Computed values

With GW (G0W0@r2SCAN), we obtain for GaBPAs in No. 160 (+1.2% (0001) biaxial strain) a theoretical VBM–CBM gap of 1.57 eV. Calculations on AgCu₂Na₂KP₂ in No. 12 with r2SCANh yield a theoretical VBM–CBM gap of 1.19 eV.